First-principles data

orthorhombic lanthanum chromite by PBE (remark: not the ground state) -> cell volume 240.8 Å³, number of atoms in the cell 20
Li<sub>2</sub>AgAs [P6<sub>3</sub>/mmc, hexagonal] by HSE06 -> cell volume V 136.7 Å³, number of formula units Z 2